Computed values

According to PBEsol, TaSnSe2 (P-6m2) (uniaxial strain ε = -0.75% along [1-100]) has a volume of 22.8 Å³ per atom.
According to r2SCAN+rVV10, C14H15FeNO2 (P21) has an electron effective mass of 7.80 m_0.
According to r2SCAN+rVV10, In3AsSe2S (Pmn21) (remark: without LO-TO splitting) has a highest Γ-point phonon frequency of 310 cm-1.
According to r2SCAN0, mullite-type PbAlO(BO3) has an isotropic modulus of rigidity of 58.6 GPa, a polycrystalline Young's modulus E of 146 GPa, a ν_iso of 0.242, an elastic constant C11 of 97.0 GPa, an elastic constant C12 of 41.3 GPa and an elastic constant C13 of 87.7 GPa.
At the PBEsol level, ZnSc2GeN4 (Pm) (remark: doubtful) shows a mean electronic dielectric constant ε_∞ of 6.870 and an isotropically averaged refractive index n(λ → ∞) of 2.621.
According to r2SCAN, a Ta_{In} center in amorphous In2O3 (site average, Fermi energy at the valence-band edge, relative to body-centred cubic tantalum and tetragonal indium) (remark: the same calculation in HSE06 failed its lab check; a learned potential made the glass) has a formation energy E^f[X^q] at q = +2 of -7.65 eV.
According to r2SCAN, amorphous CoBC (atomic ratio Co:B:C = 67:28:5) (remark: a learned potential made the glass) has a volumetric mass density of 7.94 g/cm3.
According to r2SCAN, MnScCr2Se6 (R3) has an elastic stiffness C11 of 111 GPa, an elastic stiffness C12 of 50.4 GPa, an elastic stiffness C13 of 56.8 GPa, an elastic stiffness C33 of 111 GPa, an elastic stiffness C44 of 33.6 GPa and an elastic stiffness C14 of -6.1 GPa.
According to r2SCAN + spin-orbit coupling, valence-band holes in Cu2AlBSe4 (I-4) has a Seebeck coefficient S at T = 900 K and doping concentration 1e+18 cm⁻³ of 751 μV/K, a Seebeck coefficient S at T = 900 K and doping concentration 1e+19 cm⁻³ of 553 μV/K, a Seebeck coefficient S at T = 900 K and doping concentration 1e+20 cm⁻³ of 359 μV/K and a Seebeck coefficient S at T = 900 K and doping concentration 1e+21 cm⁻³ of 183 μV/K.
At the r2SCAN level, Ni5Al3 (Pbam) shows a CIE 1976 lightness of 81, an a* coordinate in CIELAB color space of -1, a CIELAB b* of 10 and a CIELAB chroma C* of 10.
At the r2SCAN level, SrF2 (strontium difluoride) (P-62m) (constrained to the BaF2 lattice) shows a mean nearest-neighbor separation of 2.629 Å and an average Sr-site bond length (9 nearest neighbors) of 2.742 Å.
At the MEAM (force field) level, Co2Pt (P-3m1) (ε_biax = +2% in the (0001) plane) shows a strain energy of 11.49 meV/atom and a half-trace of the in-plane stress tensor (compression negative) of 6.837 GPa.
At the MACE-MPA-0 (machine-learned potential) level, CoPtNi4 (C2/m) (remark: without LO-TO splitting) shows a highest Γ-point phonon frequency of 244 cm-1.
According to r2SCAN+rVV10, Cs2AgSe6 (P-1) has an E_f of -0.57 eV atom⁻¹.
At the r2SCAN level, NaGdTi2O6 (Pmn21) shows a Weiss temperature θ_W of 0.72 K.
According to r2SCAN, Sc2MnCuC (P4/mmm) has a Drude plasma energy ħΩ_p of 2.74 eV, an rms electron group velocity at E_F of 3.38 ×10⁵ m/s and an electrical resistivity times electron MFP of 25.0 ×10⁻¹⁶ Ω m².